Simulation summary

According to DFT (PBEsol), LaCeAu2Sb2Bi2 in No. 25 (1 + 1 superlattice) has a mean separation ⟨d⟩ between cerium and its 12 closest neighbors of 3.282 Å.